r2SCAN run on Ca₅Ga₆O₁₄ (Cmc2₁) finished: shear modulus = 41 GPa, Young's modulus (Y) = 109 GPa
r2SCAN run on Ni₂Sn₃ (P6₃/mmc) finished: shear modulus = 53.3 GPa, Young's modulus (Y) = 137 GPa, Poisson's ratio = 0.29, density = 8.42 g/cm3, bulk modulus B = 107 GPa, universal anisotropy index A^U = 0.22
r2SCAN+rVV10 run on KGdSiS₄ (P2₁) finished: shear modulus = 17.8 GPa, Young's modulus (Y) = 44.5 GPa, Poisson's ratio = 0.25, density = 3.43 g/cm3, bulk modulus B = 28.5 GPa, universal anisotropy index A^U = 0.92
r2SCAN+rVV10 run on Ni5GaTe2 (I4/mmm) finished: shear modulus = 33.6 GPa, Young's modulus (Y) = 81.9 GPa, Poisson's ratio = 0.22, density = 7.96 g/cm3, bulk modulus B = 46.0 GPa, universal anisotropy index A^U = 1.5
r2SCAN+U run on MnIn₂TiO₆ (R3) finished: shear modulus = 63.6 GPa, Young's modulus (Y) = 169 GPa, Poisson's ratio = 0.33, density = 6.01 g/cm3, bulk modulus B = 164 GPa, universal anisotropy index A^U = 0.40
r2SCAN run on Zr6ZnN (P-1) finished: shear modulus = 49.3 GPa, Young's modulus (Y) = 128 GPa, Poisson's ratio = 0.30, density = 6.59 g/cm3, bulk modulus B = 106 GPa, universal anisotropy index A^U = 0.95
r2SCAN+U run on La₂FeGaO₆ (P2₁/c) finished: shear modulus = 86.3 GPa, Young's modulus (Y) = 223 GPa, Poisson's ratio = 0.29, density = 6.88 g/cm3, bulk modulus B = 176 GPa, universal anisotropy index A^U = 0.10
r2SCAN run on Gd3NbO7 (P-1) finished: shear modulus = 80.9 GPa, Young's modulus (Y) = 208 GPa, Poisson's ratio = 0.28, density = 7.43 g/cm3, bulk modulus B = 158 GPa, universal anisotropy index A^U = 0.18